Simulation summary

Task: estimate the r²SCAN result for Zr2Sb (Pnma).
Answer: free-carrier plasma energy without interband screening 2.59 eV, unscreened plasma energy (minimum over polarisation directions) 2.28 eV, lowest plasmon energy ħω_pl 17.04 eV, solar-weighted absorptance of an optically thick sample 47 %, luminous transmittance of a 10 nm thick film 27 % and hyperbolic bandwidth 0.00 eV

Q: What does r²SCAN give for Y2TiPt2In3 (Amm2)?
A: The yttrium 4d occupation number per atom is 2.1, the barycentre of the filled part of the Y 4d band referenced to the Fermi energy is -2.63 eV, the titanium 3d occupation number per atom is 2.7, the barycentre of the filled part of the Ti 3d band referenced to the Fermi energy is -2.03 eV, the platinum 5d occupation number per atom is 8.9 and the barycentre of the filled part of the Pt 5d band referenced to the Fermi energy is -3.75 eV.

Task: estimate the GGA-PBEsol result for Cu1 Ru1 Y1 (Imma) (under biaxial strain of -2% in the (001) plane).
Answer: lowest Γ-point phonon frequency excluding acoustic modes (imaginary reported as negative) 120.6 cm-1

Q: What does HSE06 + spin-orbit coupling give for holes in Li3IrH6 (Pnma)?
A: The maximum S²σ/τ at 300 K is 4.0 ×10¹⁰ W/(m K² s), the maximum S²σ/τ at 600 K is 5.6 ×10¹⁰ W/(m K² s) and the maximum S²σ/τ at 900 K is 6.1 ×10¹⁰ W/(m K² s).

Q: What does r²SCAN give for Mo2 Ta1 V6 (C2/m)?
A: The distance between the nearest vanadium and molybdenum atoms is 2.58 Å, the shortest V–V bond length is 2.59 Å and the distance between the nearest tantalum and vanadium atoms is 2.72 Å.

Q: What does r2SCAN+rVV10 give for BaAgSb (I41md)?
A: The enthalpy of formation is -0.9 eV/atom.

Q: What does r²SCAN give for O8 Ru3 Ti1 (Immm) (T = 300 K)?
A: The median MFP of heat-carrying phonons is 60 nm, the median speed of heat-carrying phonons is 3.9 km s⁻¹ and the τ_median of heat-conducting phonons is 13 ps.

Task: estimate the r²SCAN result for Ce3 Cu1 Ge1 S7 (P63) (T = 300 K).
Answer: median MFP of heat-carrying phonons 52 nm, median speed of heat-carrying phonons 2.4 km s⁻¹ and τ_median of heat-conducting phonons 17 ps

Task: estimate the r²SCAN result for B1 Ge2 Os2 Y2 (C2/m).
Answer: principal component of the electric field gradient at the yttrium site -1.87 ×10²¹ V/m², Y quadrupolar asymmetry parameter ηQ 0.79, principal component of the electric field gradient at the germanium site 10.1 ×10²¹ V/m², Ge quadrupolar asymmetry parameter ηQ 0.92, unsigned quadrupole coupling constant (QCC) of Ge 48.0 MHz and highest zero-field quadrupole resonance frequency of the Ge nuclei 7.42 MHz

Task: estimate the r2SCAN+rVV10 with dielectric-dependent hybrid r2SCAN band edges result for CuGaSe2 (110) deposited on BeTe (110) (remark: this method missed its lab check).
Answer: conduction band step from BeTe to CuGaSe2 -1.32 eV

Q: What does r²SCAN give for V1 W1 (P4/nmm)?
A: The plasma energy ħω_p is 7.15 eV, the Fermi velocity vF (rms) is 5.47 ×10⁵ m/s, the bulk resistivity × electron mean free path is 6.09 ×10⁻¹⁶ Ω m², the minimum plasma frequency is 7.11 eV, the plasma frequency along the direction where it is highest is 7.23 eV and the ρλ product along the best axis is 6.02 ×10⁻¹⁶ Ω m².

Task: estimate the PET-MAD-S 1.6 (machine-learned potential) result for Ca3 S2 Sr1 Te2 (Cmmm) (under biaxial strain of -0.75% in the (001) plane).
Answer: strain energy 0.906 meV/atom and mean biaxial stress (tension positive) -0.698 GPa

Task: estimate the r²SCAN result for Sc1 Tc4 Zr1 (F-43m).
Answer: rigidity modulus 22 GPa and elastic modulus 62 GPa

Task: estimate the r²SCAN result for Pd3S2 (C2/c).
Answer: interband contribution to ε2 at 3 eV 7.4 and interband contribution to ε2 at 5 eV 5.2

Q: What does r²SCAN give for Ag2 As1 Cu1 S4 (I-4)?
A: The Pugh ratio (K/G) is 4.08, the longitudinal wave velocity is 4.23 km s⁻¹, the transverse acoustic velocity is 1.82 km s⁻¹, the average elastic wave velocity vm is 2.06 km s⁻¹, the θD is 222 K and the minimum lattice thermal conductivity is 0.58 W/m-K.

Task: estimate the HSE result for Ag1 Cu1 Sn2 (P4/mmm).
Answer: single-crystal elastic constant C11 101.9 GPa, single-crystal elastic constant C12 51.33 GPa, single-crystal elastic constant C13 52.62 GPa, single-crystal elastic constant C33 98.11 GPa and single-crystal elastic constant C44 -7.42 GPa

Q: What does r²SCAN give for Al1 Fe6 Ge1 (P4/mmm)?
A: The shortest Fe–Fe bond length is 2.52 Å, the distance between the nearest iron and germanium atoms is 2.52 Å and the distance between the nearest iron and aluminum atoms is 2.53 Å.

Q: What does HSE give for monoclinic LiV2(PO4)3?
A: The maximum magnitude of the atomic-sphere moment μ(V) is 0.80 μ_B.

Task: estimate the r²SCAN result for K2 Mn3 S4 (P2/c).
Answer: elastic stiffness C46 -5.9 GPa

Task: estimate the HSE result for Tl3TeBr (C2/m) (+3% biaxial strain in the (100) plane).
Answer: lowest Γ-point phonon frequency excluding acoustic modes (imaginary reported as negative) 15.75 cm-1

Q: What does LDA give for Mg1 S2 Zn1 (R-3m)?
A: The lowest Γ-point phonon frequency excluding acoustic modes (imaginary reported as negative) is 77.94 cm-1.

Task: estimate the GGA-PBEsol result for a neutral S-on-Se antisite (site 1 of 2) in Cd4SSe3 (Amm2) (32-atom cell).
Answer: calculated widest band gap in the vicinity of the Fermi level 0.551 eV and calculated energy separation between the highest filled and lowest empty states 0.551 eV

Task: estimate the GGA-PBEsol result for Sr4Sb2O (I4mm) (-1% uniaxial strain along [001]).
Answer: atomic volume 30 Å³/atom

Q: What does HSE give for LiMnO2 (lithium manganese(III) oxide) (P2/c)?
A: The calculated band-gap energy is 3.5 eV.

Q: What does r2SCAN+rVV10 give for Cu2 I2 P8 Se3 (Pbcm)?
A: The energy above the ground-state hull is 0.0 meV/atom, the cohesive energy per atom is 3.32 eV/atom, the density ρ is 3.70 g cm⁻³ and the formation enthalpy with spin-orbit coupling is -0.145 eV/atom.

Q: What does r²SCAN give for β-AgVO3 (Cm)?
A: The enthalpy of formation is -1.9 eV/atom.

Q: What does r²SCAN give for a (11-20) film of SrHgO2 (about 12 Å thick, with Cd for the outermost Hg)?
A: The calculated band-gap energy is 2.5 eV.

Task: estimate the r2SCAN+rVV10 result for Br6 Cd1 K2 Sn1 (R3).
Answer: atomic volume 34 Å³/atom

Task: estimate the r2SCAN+rVV10 result for Cs3Sr2NpSe6 (C2/m).
Answer: VB1–VB2 splitting in the spin channel of the VBM 0.09 eV

Task: estimate the r²SCAN result for C substituting for O (site 1 of 3) in Ba5Co5O14 (P-3m1) (1 in 14).
Answer: a-axis lattice constant 5.674 Å, lattice constant c 11.93 Å, avg. dopant–NN distance 1.567 Å and per-atom volume change ΔV/V0 1.631 %

Q: What does r2SCAN+rVV10 give for Hf2Si (211) covered by NbPd3 (101)?
A: The work of interfacial separation is 4.26 J/m², the shortest film–substrate distance is 2.37 Å and the CPD is 0.355 eV.

Task: estimate the r²SCAN result for Ni3 Pd2 V1 (Cmmm).
Answer: plasma energy ħω_p 3.58 eV, Fermi velocity vF (rms) 2.68 ×10⁵ m/s, bulk resistivity × electron mean free path 11.7 ×10⁻¹⁶ Ω m², minimum plasma frequency 2.93 eV, plasma frequency along the direction where it is highest 3.96 eV and ρλ product along the best axis 9.73 ×10⁻¹⁶ Ω m²